PdNi3ZrHf2As4 in Pm, #6 by DFT-r2SCAN → volume of the unit cell 180.5 Å³, number of formula units Z 1
CsCN in Pmmn, #59 by DFT (LDA) → volume of the unit cell (Z = 2) 167.7 Å³
AlCu2Sr in C2/m, #12 by r²SCAN+D3(BJ)-ATM → volume of the unit cell 166.1 Å³, number of formula units Z 2
Mg2Sc2Au2AgZn in P-4m2 by rVV10 → volume of the unit cell (8 atoms) 151.0 Å³
Bi3AuBa4K2 in I4/mmm, #139 by DFT-HSE06 → volume of the unit cell 899.8 Å³, number of formula units Z 2
Co3IrSi4 in R3, #146 by DFT (LDA) → volume of the unit cell (hexagonal axes, 24 atoms) 267.6 Å³, volume per atom 11.15 Å³
rutile (TiO2) by rigid-ion Morse (force field) → volume of the unit cell (Z = 2) 62.80 Å³
InSe in I4/mmm, #139 by DFT-PBEsol → volume of the unit cell 194.2 Å³, number of atoms in the cell 8, volume per atom 24.28 Å³